DFT results

With r²SCAN, we obtain for Ga₂PtPd₅ in #55 an electrons per atom (filled shells, Pd 4d) of 9.3, a band centre from the Fermi level (filled shells, Pd 4d) of -2.77 eV, an electrons per atom (filled shells, Pt 5d) of 9.0, a band centre from the Fermi level (filled shells, Pt 5d) of -3.04 eV, an electrons per atom (filled shells, Ga 4s) of 1.2 and a band centre from the Fermi level (filled shells, Ga 4s) of -6.51 eV. Calculations on Ga₃W₄Sc₂C₃ in #15 with r²SCAN yield an electrons per atom (filled shells, Sc 3d) of 1.9, a band centre from the Fermi level (filled shells, Sc 3d) of -2.74 eV, an electrons per atom (filled shells, W 5d) of 4.9, a band centre from the Fermi level (filled shells, W 5d) of -3.80 eV, an electrons per atom (filled shells, Ga 4s) of 1.1 and a band centre from the Fermi level (filled shells, Ga 4s) of -7.30 eV. Calculations on RhNb4S8 in P63/mmc with r²SCAN yield an electrons per atom (filled shells, Rh 4d) of 7.9, a band centre from the Fermi level (filled shells, Rh 4d) of -3.38 eV, an electrons per atom (filled shells, Nb 4d) of 4.1, an electrons per atom (filled shells, S 3p) of 4.4 and a band centre from the Fermi level (filled shells, S 3p) of -4.04 eV. With r²SCAN, we obtain for CrLaSi in #62 an electrons per atom (filled shells, Si 3p) of 3.2 and a band centre from the valence band top (filled shells, Si 3p) of -2.18 eV. With r²SCAN, we obtain for V6NiRh5 in Immm an electrons per atom (filled shells, V 3d) of 3.8, a band centre from the Fermi level (filled shells, V 3d) of -1.98 eV, an electrons per atom (filled shells, Ni 3d) of 8.8, a band centre from the Fermi level (filled shells, Ni 3d) of -2.24 eV, an electrons per atom (filled shells, Rh 4d) of 8.2 and a band centre from the Fermi level (filled shells, Rh 4d) of -3.30 eV. Calculations on La3Rh4Ga2Si2 in Immm with r²SCAN yield an electrons per atom (filled shells, La 5d) of 2.0, a band centre from the Fermi level (filled shells, La 5d) of -2.50 eV, an electrons per atom (filled shells, La 4f) of 0.2, a band centre from the Fermi level (filled shells, La 4f) of -1.74 eV, an electrons per atom (filled shells, Rh 4d) of 8.4 and a band centre from the Fermi level (filled shells, Rh 4d) of -2.79 eV. Calculations on Pt₂La₂SbP in #156 with r²SCAN yield an electrons per atom (filled shells, Sb 5s) of 1.5, a band centre from the Fermi level (filled shells, Sb 5s) of -10.25 eV, an electrons per atom (filled shells, Sb 5p) of 3.6, a band centre from the Fermi level (filled shells, Sb 5p) of -3.42 eV, an electrons per atom (filled shells, P 3p) of 3.7 and a band centre from the Fermi level (filled shells, P 3p) of -3.69 eV. With r²SCAN, we obtain for Ru₂ZrSc₂ in #65 an electrons per atom (filled shells, Sc 3d) of 1.7, a band centre from the Fermi level (filled shells, Sc 3d) of -1.77 eV, an electrons per atom (filled shells, Zr 4d) of 2.9, a band centre from the Fermi level (filled shells, Zr 4d) of -2.83 eV, an electrons per atom (filled shells, Ru 4d) of 7.5 and a band centre from the Fermi level (filled shells, Ru 4d) of -2.44 eV. With r²SCAN, we obtain for Cu₃Ba₂O₆ in #10 an electrons per atom (filled shells, Ba 5p) of 5.9, a band centre from the valence band top (filled shells, Ba 5p) of -11.91 eV, an electrons per atom (filled shells, Cu 3d) of 9.1, a band centre from the valence band top (filled shells, Cu 3d) of -3.59 eV, an electrons per atom (filled shells, O 2p) of 5.1 and a band centre from the valence band top (filled shells, O 2p) of -3.46 eV. With r²SCAN, we obtain for Cr₂Tm₂C₃ in #12 an electrons per atom (filled shells, Tm 5d) of 2.0, an electrons per atom (filled shells, Cr 3d) of 5.0, a band centre from the Fermi level (filled shells, Cr 3d) of -2.80 eV, an electrons per atom (filled shells, C 2p) of 3.2 and a band centre from the Fermi level (filled shells, C 2p) of -3.67 eV. With r²SCAN, we obtain for Pb₃La₅I in #193 an electrons per atom (filled shells, La 5d) of 2.1, a band centre from the Fermi level (filled shells, La 5d) of -1.69 eV, an electrons per atom (filled shells, La 4f) of 0.1, a band centre from the Fermi level (filled shells, La 4f) of -1.16 eV, an electrons per atom (filled shells, Pb 6s) of 1.5 and a band centre from the Fermi level (filled shells, Pb 6s) of -8.25 eV. With r²SCAN, we obtain for PdCa₄Ge₃ in #25 an electrons per atom (filled shells, Pd 4d) of 9.5, a band centre from the Fermi level (filled shells, Pd 4d) of -3.34 eV, an electrons per atom (filled shells, Ge 4s) of 1.6, a band centre from the Fermi level (filled shells, Ge 4s) of -8.50 eV, an electrons per atom (filled shells, Ge 4p) of 3.6 and a band centre from the Fermi level (filled shells, Ge 4p) of -2.40 eV. Calculations on Ga₂Zn₅Cu₅ in #166 with r²SCAN yield an electrons per atom (filled shells, Ga 4p) of 3.3 and a band centre from the Fermi level (filled shells, Ga 4p) of -3.51 eV. Calculations on AuPt₈Fe₂ in #12 with r²SCAN yield an electrons per atom (filled shells, Fe 3d) of 6.4, a band centre from the Fermi level (filled shells, Fe 3d) of -4.00 eV, an electrons per atom (filled shells, Pt 5d) of 9.0, a band centre from the Fermi level (filled shells, Pt 5d) of -3.39 eV, an electrons per atom (filled shells, Au 5d) of 9.6 and a band centre from the Fermi level (filled shells, Au 5d) of -4.52 eV. With r²SCAN, we obtain for Zn₂ZrHf in #123 an electrons per atom (filled shells, Hf 5d) of 3.5, a band centre from the Fermi level (filled shells, Hf 5d) of -1.89 eV, an electrons per atom (filled shells, Zr 4d) of 3.5, a band centre from the Fermi level (filled shells, Zr 4d) of -1.76 eV, an electrons per atom (filled shells, Zn 3d) of 9.9 and a band centre from the Fermi level (filled shells, Zn 3d) of -7.35 eV. With r²SCAN, we obtain for AuRh₃La₂Ge₄ in #115 an electrons per atom (filled shells, Au 5d) of 9.5, a band centre from the Fermi level (filled shells, Au 5d) of -5.37 eV, an electrons per atom (filled shells, Ge 4s) of 1.4, a band centre from the Fermi level (filled shells, Ge 4s) of -8.98 eV, an electrons per atom (filled shells, Ge 4p) of 2.8 and a band centre from the Fermi level (filled shells, Ge 4p) of -3.28 eV.